According to GGA-PBEsol, hexagonal Ti5Ge3 (space group P63/mcm) has a unit-cell volume (16 atoms) of 250.9 Å³.
According to WC, cubic ZnPb (space group Pm-3m) has a volume of the conventional unit cell of 46.03 Å³ and a number of formula units Z of 1.
According to GGA-PBEsol, stannite Cu2HgSnTe4 has a volume of the conventional unit cell (Z = 2) of 472.5 Å³ and a volume per atom of 29.53 Å³.
At the LDA level, trigonal LiAlSe2 (space group P-3m1) shows a unit cell volume of 70.89 Å³ and a number of formula units Z of 1.
At the PET-OMat-S (machine-learned potential) level, rock-salt SnTe (space group Fm-3m) shows a cell volume V of 262.7 Å³ and a number of formula units Z of 4.
At the GGA-PBEsol level, hexagonal Ba2AgCuBi2 (space group P-6m2) shows a unit cell volume (Z = 1) of 185.7 Å³.
At the r²SCAN level, rhombohedral In2(CN2)3 (space group R-3c) shows a unit cell volume (hexagonal axes) of 930.6 Å³, a number of formula units Z of 6 and a volume per atom of 14.10 Å³.
At the MACE-MPA-0+D3(BJ) (machine-learned potential) level, tetradymite-type Sb2SeTe2 (space group R-3m) shows a unit cell volume (hexagonal axes, Z = 3) of 447.3 Å³.
According to GGA-PBEsol, rhombohedral Pt2Te3 (space group R-3m) has a unit cell volume (hexagonal axes, 30 atoms) of 703.0 Å³.
At the r²SCAN+rVV10 level, monoclinic AgZn2InS4 (space group Pc) shows a conventional cell volume (16 atoms) of 345.9 Å³.
At the r²SCANh level, KCu2NbS4 (space group Ama2) shows a cell volume V (32 atoms) of 758.1 Å³.
According to r²SCAN, orthorhombic CrNi3B4 (space group Pmc21) has a unit cell volume (16 atoms) of 128.6 Å³.
At the PBE+D3(BJ) level, trigonal ordered GaSe0.25S0.75 (space group P3m1) shows a volume of the conventional unit cell (8 atoms) of 177.6 Å³.
At the r²SCAN+rVV10 level, Ta4GeC3 (space group P63/mmc) shows a volume of the unit cell (16 atoms) of 200.5 Å³.
According to r²SCAN+rVV10, triclinic CuCoIn2Se5 (space group P-1) has a volume of the conventional unit cell (36 atoms) of 841.3 Å³.
At the SevenNet-l3i5 (machine-learned potential) level, trigonal SrGeSeO6 (space group P312) shows a unit cell volume (Z = 1) of 118.0 Å³.
At the PET-MAD-S 1.6 (machine-learned potential) level, trigonal Ti2Si3C5 (space group P3m1) shows a unit-cell volume of 113.9 Å³, a number of atoms in the cell of 10 and a volume per atom of 11.39 Å³.
According to r²SCAN+rVV10, orthorhombic RbMnO2 (space group Cmcm) has a unit cell volume of 297.4 Å³, a number of atoms in the cell of 16 and a volume per atom of 18.59 Å³.
According to BLYP, rock-salt ScAs (space group Fm-3m) has a unit-cell volume of 172.6 Å³ and a number of formula units Z of 4.
At the PW91 level, Sn (space group I4/mmm) shows a conventional cell volume (8 atoms) of 311.7 Å³ and a volume per atom of 38.96 Å³.
At the GGA-PBE level, BeZrN2 (space group Cm) shows a cell volume V (Z = 2) of 88.32 Å³.
According to GGA-PBEsol, aktashite (Cu6Hg3As4S12) has a volume of the conventional unit cell (hexagonal axes) of 1488 Å³, a number of formula units Z of 3 and a volume per atom of 19.84 Å³.
At the r²SCAN+U+rVV10 level, trigonal TlNiRuCl6 (space group P312) shows a cell volume V of 232.0 Å³, a number of formula units Z of 1 and a volume per atom of 25.78 Å³.
According to GGA-PBE, rhombohedral HgInAsSe (space group R3m) has a conventional cell volume (hexagonal axes) of 361.4 Å³ and a number of formula units Z of 3.